Simulation summary

Q: What does r²SCAN+rVV10 give for Cs$_{2}$KRuH$_{6}$ (Fm$\bar{3}$m, cubic) (remark: another spin order may be lower)?
A: The total magnetic moment is 1.0 μB per formula unit.

Q: What does DFT-r2SCAN give for Ti$_{4}$P$_{3}$S (P6$_{3}$/mmc, hexagonal) (remark: the magnetic order is undecided)?
A: The total magnetic moment is 1.23 μB per formula unit.

Task: estimate the DFT-r2SCAN result for Tl$_{4}$Zr$_{2}$Si$_{3}$O$_{12}$ (R$\bar{3}$c, rhombohedral).
Answer: total magnetic moment 0.00 μB per formula unit

Task: estimate the DFT-r2SCAN result for La$_{2}$Co$_{2}$Sn (Cmmm, orthorhombic).
Answer: total magnetic moment 0.00 μB per formula unit

Task: estimate the DFT-r2SCAN result for InNbO$_{3}$ (Fd$\bar{3}$m, cubic).
Answer: total magnetic moment 0.00 μB per formula unit

Q: What does DFT-r2SCAN give for Ca$_{3}$CoNb$_{2}$O$_{9}$ (P$\bar{3}$m1, trigonal) (remark: another spin order may be lower)?
A: The total magnetic moment is 3.0 μB per formula unit.

Task: estimate the DFT-r2SCAN result for Sc$_{6}$PdSb$_{2}$ (P$\bar{6}$2m, hexagonal).
Answer: total magnetic moment 4.5 μB per formula unit

Q: What does r²SCAN+rVV10 give for KPtSb (P6$_{3}$/mmc, hexagonal)?
A: The total magnetic moment is 0.00 μB per formula unit.

Q: What does DFT-r2SCAN give for TbCuS$_{2}$ (P2$_{1}$/c, monoclinic) (remark: 4f moments left out)?
A: The total magnetic moment is 0.00 μB per formula unit.

Q: What does DFT-r2SCAN give for Sr$_{2}$Pb$_{2}$Ti$_{3}$O$_{10}$ (Imm2, orthorhombic)?
A: The total magnetic moment is 0.00 μB per formula unit.

Q: What does DFT-r2SCAN give for Sc$_{3}$Ir$_{4}$Ga (Pmmm, orthorhombic)?
A: The total magnetic moment is 0.00 μB per formula unit.

Q: What does r²SCAN+rVV10 give for Hf$_{2}$TiSnO$_{8}$ (P2, monoclinic)?
A: The total magnetic moment is 0.00 μB per formula unit.

Q: What does r²SCAN+rVV10 give for BiCdO$_{2}$Cl (Cmcm, orthorhombic)?
A: The total magnetic moment is 0.00 μB per formula unit.

Task: estimate the rev-vdW-DF2 result for HgHCl (P4/nmm, tetragonal).
Answer: total magnetic moment 0.00 μB per formula unit

Task: estimate the DFT-PBEsol result for TaFe$_{2}$ (Fd$\bar{3}$m, cubic).
Answer: total magnetic moment 2.30 μB per formula unit

Q: What does DFT-r2SCAN give for Tl$_{2}$HfTe$_{3}$ (P2$_{1}$/m, monoclinic)?
A: The total magnetic moment is 0.00 μB per formula unit.

Q: What does sX-LDA give for KRbU2O6 (Fm-3m) (remark: other calculations of this phase find no net moment)?
A: The total magnetic moment is 2.0 μB per formula unit.

Task: estimate the DFT-r2SCAN result for NbMnB$_{4}$ (P6/mmm, hexagonal).
Answer: total magnetic moment 2.80 μB per formula unit

Task: estimate the DFT-r2SCAN result for La$_{4}$InSnO (Cmcm, orthorhombic).
Answer: total magnetic moment 0.50 μB per formula unit

Q: What does vdW-DF-cx give for marcasite-type FeSe2 (Pnnm)?
A: The total magnetic moment is 0.00 μB per formula unit.

Task: estimate the DFT-r2SCAN result for Y$_{2}$Ti$_{2}$O$_{7}$ (yttrium dititanate) (C2/m, monoclinic).
Answer: total magnetic moment 0.00 μB per formula unit

Task: estimate the r²SCAN+rVV10 result for Rb2NiP2 (Cmcm).
Answer: total magnetic moment 0.00 μB per formula unit

Task: estimate the r²SCAN+D4 result for NdOSe (Cmce) (remark: 4f moments left out).
Answer: total magnetic moment 0.00 μB per formula unit

Task: estimate the DFT-r2SCAN result for Zr$_{2}$FeCo$_{2}$NiSi$_{4}$ (P$\bar{4}$m2, tetragonal).
Answer: total magnetic moment 0.00 μB per formula unit